Compound  Symmetry  Case  Method  Density of states within about 0.4 eV of the Fermi level [states/eV per atom]  Spin polarisation near the Fermi level [%]  Net spin moment of the cell [μB]  Largest spin moment on one atom [μB]  Interaction energy of the pair (negative for attraction) [eV]
Au5Ni13Li2  I-4, #82  two widely spaced dopants  PBEsol  1.318  -49.29  6.095  0.498  0.112